Computed values

monoclinic magnesium pyroarsenate (Mg$_2$As$_2$O$_7$) [Cm] / r2SCAN+rVV10 / ρ 3.92 g/cm3 / formation energy with respect to competing phases 169 meV per atom / cohesive energy of the solid 4.63 eV per atom [experimental value: Mg2As2O7 (thortveitite type, C2/m): density = 4.004 g/cm³ (X-ray density)]
tetragonal Cu$_3$Te$_2$ [P4mm] / r2SCAN meta-GGA / net spin moment 0.0 Bohr magnetons per atom
K4HI3 [Pm-3m] / DFT (PBEsol) / average high-frequency dielectric constant 2.923 / directionally averaged long-wavelength refractive index 1.710 / birefringence (n$_e$ − n$_o$) 0.000
tetragonal NdMnSiF [P4/nmm] / r2SCAN meta-GGA (remark: 4f moments left out) / maximum local magnetic moment 3.54 μB / net magnetization 0.00 T / modulus of the electron spin polarization P(E$_F$) 0.0 % / ferromagnetic stabilization energy relative to the lowest competing magnetic order -171 meV per magnetic atom
2H-YCuO$_2$ / HSE06 hybrid DFT / calculated band gap 4.0 eV [experimental value: YCuO2 (phase not stated): optical gap = 3.5 eV]
AlBAs2 [P-4m2], on the lattice of GaBAs2 / r2SCAN meta-GGA / calculated band gap 0.9 eV
triclinic Mn$_2$TiRuO$_6$ [P1] / r2SCAN+U / mean atomic volume 11 Å³/atom
rhombohedral LiNi$_2$O$_4$ [R$\bar{3}$m] / r2SCAN+U / formation enthalpy -1.2 eV per atom
orthorhombic CaZnSi$_2$ [Cmcm] / r2SCAN meta-GGA / ρ 3.56 g/cm3 / formation energy with respect to competing phases 48 meV per atom / cohesive energy of the solid 3.58 eV per atom / density of states at the Fermi level 0.23 per eV per atom
orthorhombic Co$_2$WCl$_7$ [Pmc2$_1$] / r2SCAN+U / ρ 3.03 g/cm3 / formation energy with respect to competing phases 47 meV per atom
V3W [Fm-3m] / r2SCAN meta-GGA (remark: doubtful: it includes the strain energy of another functional's geometry) / mixing energy relative to V and W in the Im$\bar{3}$m structure -37.82 meV per atom
trigonal Be$_2$Fe(PO$_4$)$_2$ [P$\bar{3}$], double counting: following, kelvin: 600 / PBEsol+DMFT at 600 K / magnetic-ion share of the DMFT DOS at the gap edge where that share is smaller (0 if gapless or if a wide band sets the gap) 97 %